First-principles data

We ran DFT-r2SCAN on YAlO3 [Pnma] and found that its unit-cell volume is 203.5 Å³, its number of atoms in the cell is 20 and its volume per atom is 10.18 Å³. We ran DFT-r2SCAN on InAlSb2 [R3m] and found that its conventional cell volume (hexagonal axes) is 386.6 Å³ and its number of formula units Z is 3. When K2NiF4-type Ba$_{2}$SnO$_{4}$ is calculated with DFT (LDA), the unit cell volume is 224.5 Å³, the number of atoms in the cell is 14 and the volume per atom is 16.03 Å³. We ran DFT-PBEsol on cubic TiS$_{2}$ [Fd-3m, cubic] and found that its cell volume (Z = 16) is 888.9 Å³ and its volume per atom is 18.52 Å³. When In$_{3}$Ga$_{2}$P$_{3}$As$_{2}$ [Imm2, orthorhombic] is calculated with SevenNet-0 (machine-learned potential), the volume of the unit cell is 504.3 Å³ and the number of formula units Z is 2. When ZnGeN$_{2}$ [R3m, rhombohedral] is calculated with revPBE, the cell volume (hexagonal axes, 12 atoms) is 146.7 Å³. We ran r2SCAN+rVV10 on BiSbI2 [C2/m] and found that its unit-cell volume is 637.9 Å³ and its number of formula units Z is 4. We ran MACE-MPA-0 (machine-learned potential) on MgZr$_{2}$O$_{5}$ [Cmcm, orthorhombic] and found that its cell volume V (Z = 4) is 449.6 Å³. We ran DFT-r2SCAN on CaPtZn2Si [Imm2] and found that its cell volume (Z = 2) is 178.1 Å³ and its volume per atom is 17.81 Å³. When Au2Ga2SiO4 [P-4] is calculated with DFT-r2SCAN, the volume of the unit cell is 129.4 Å³ and the number of atoms in the cell is 9. We ran DFT-HSE06 on Cs$_{2}$Cd$_{2}$AsBi [P4mm, tetragonal] and found that its cell volume (6 atoms) is 213.1 Å³ and its volume per atom is 35.52 Å³. When Ag$_{2}$AlBTe$_{4}$ [I-4, tetragonal] is calculated with DFT-PBEsol, the unit cell volume is 425.9 Å³ and the number of formula units Z is 2. We ran BEEF-vdW on Ag$_{2}$PdO$_{2}$ [Immm, orthorhombic] and found that its unit-cell volume (Z = 2) is 146.7 Å³. When Zr2Se [P63/mmc] is calculated with DFT-PBEsol, the cell volume V (Z = 2) is 126.8 Å³ and the volume per atom is 21.14 Å³. When ScAu$_{2}$Zn$_{2}$Ga [P-3m1, trigonal] is calculated with DFT-r2SCAN, the unit-cell volume (6 atoms) is 101.5 Å³. When KBaNpO4 [I4mm] is calculated with DFT-r2SCAN, the unit cell volume is 255.1 Å³, the number of formula units Z is 2 and the volume per atom is 18.22 Å³.